Simulation summary

When Pd5Pt2 in C2/m is calculated with r2SCAN+rVV10, the total magnetic moment is 2.7 μB per formula unit.